HSE06 gives Y₂CuGe₄O₁₂ in P1̄ a computed electronic band gap of 4.30 eV.
r2SCAN predicts that Lu₂Tc₃Ge in P6₃/mmc has a computed electronic band gap of 0.00 eV.